c-In₂O₃, tin–tin complex (SnIn–SnIn)
functional: HSE06
remark: shallow levels aren't counted
energetically favoured charge state throughout the gap: 2 e

zinc-blende CdTe (F-43m), arsenic–hydrogen complex (As(Te)–Hᵢ)
functional: HSE06
remark: shallow levels aren't counted
energetically favoured charge state throughout the gap: 0 e

zinc-blende GaP, magnesium–nitrogen complex (MgGa–NP)
functional: HSE06
remark: shallow levels aren't counted
energetically favoured charge state throughout the gap: -1 e

cubic ZnSe, chlorine dopant on a selenium site (ClSe)
functional: HSE06
remark: shallow levels aren't counted
energetically favoured charge state throughout the gap: 1 e

diamond cubic Si, aluminum–sodium complex (Al(Si)–Naᵢ)
functional: HSE06
remark: shallow levels aren't counted
energetically favoured charge state throughout the gap: 0 e